Computed values

We ran r2SCAN+rVV10 on PaHTeI (R3m) and found that its formation energy relative to the convex hull is 0.0 meV/atom, its atomization energy per atom is 4.25 eV per atom, its crystal density is 7.55 g cm⁻³ and its E_form (SOC) is -0.960 eV per atom. When the (1 0 1̄) facet of Bi₃ScSe₆ (P2₁/m) (Bi (out of BiSe) termination above Se (out of BiSe) and Se) is calculated with r2SCAN+rVV10, the surface energy γ is 0.30 J/m2. We ran r2SCAN+rVV10 on Cu₂(O₂)(SeO₄) (P2/c) and found that its computed band gap is 0.98 eV. When LaRh3Ge2 (P6/mmm) is calculated with DFT-r2SCAN, the Vzz at the La nucleus is 12.0 ×10²¹ V/m², the lanthanum electric field gradient (EFG) asymmetry parameter is 0.00, the magnitude of e²qQ/h at the La site is 59.9 MHz, the highest-frequency La NQR line is 12.8 MHz, the Vzz at the Rh nucleus is 2.35 ×10²¹ V/m² and the rhodium electric field gradient (EFG) asymmetry parameter is 0.79. We ran r2SCAN+rVV10 on InNbF₅ (Imma) and found that its magnetic moment at the Nb site is 0.47 μB. When D019 WCo3 (P63/mmc) is calculated with DFT-r2SCAN, the worst-axis ρ0λ is 19.5 ×10⁻¹⁶ Ω m². We ran r2SCAN+rVV10 on the (1 0 0) facet of Cu₂ZrTe₃ (C2/m) (Cu termination above Te) and found that its work function Φ is 4.50 eV. When Mn₃O₂(BO₃) (Pbam) is calculated with r2SCAN+U, the formation energy relative to the convex hull is 0.0 meV/atom and the crystal density is 4.57 g cm⁻³. When MgYPd2 (Fm-3m) is calculated with DFT-HSE06, the near-Fermi-level density of states (DOS, window half-width ≈ 0.2 eV) is 0.377 states/eV per atom and the mean magnitude of the group velocity on the Fermi surface is 9.273 10⁵ m/s. We ran HLE17 on MgCdSi₂P₄ (I4̄) (+2.4% biaxial strain in the (001) plane) and found that its computed min. direct gap is 2.218 eV. When Ag₂AuSbTe₄ (P2/m) is calculated with r2SCAN+rVV10, the DOS at the Fermi level is 0.35 per eV per atom. When Zn_Ag in kesterite Ag₂ZnSiSe₄ (site 2a at 0 0 0) is calculated with r2SCAN with HSE06 band edges, the E(0/+1) - E_VBM is 1.95 eV and the E_CBM - E(0/+1) is 0.02 eV. We ran r2SCAN+U+rVV10 on Rb₂CaVCl₆ (Fm3̄m) and found that its occupation n_4p per Rb atom is 6.0, its VBM-referenced center of mass of the occupied Rb 4p partial DOS is -10.81 eV, its occupation n_3d per V atom is 3.6, its VBM-referenced center of mass of the occupied V 3d partial DOS is -1.02 eV, its occupation n_3p per Cl atom is 5.7 and its VBM-referenced center of mass of the occupied Cl 3p partial DOS is -3.48 eV. We ran HISS+SOC on InSbCl₆ (P312) and found that its computed band gap is 4.03 eV. We ran r2SCAN with spin–orbit coupling on holes in luzonite-type InGa₃As₄ (remark: The undoped crystal's own electrons and holes change the coefficient by 10 μV/K or more up to 10¹⁸ per cm³ at 600 K and up to 10¹⁹ at 900 K, and the second set's often at heavier doping and lower temperature too. Those values hang on the gap, and on giving electrons and holes the same relaxation time. r2SCAN usually makes a gap too narrow. HSE06 gives these bands a gap of 0.89 eV) and found that its max. power factor/τ (Seebeck magnitude ≥ 100 μV/K, T = 300 K) is 6.2 ×10¹⁰ W/(m K² s) and its max. power factor/τ (Seebeck magnitude ≥ 100 μV/K, T = 600 K) is 28 ×10¹⁰ W/(m K² s). We ran r2SCAN+rVV10 with HSE06 band edges on K_Na in K₃Na₂SnP₃ (Cmce) (site 8d at 0.24 0 0, in the growth that favours it most) and found that its formation energy (charge +1, Fermi level at VBM) is 0.36 eV and its formation energy (charge 0, Fermi level at VBM) is 0.56 eV.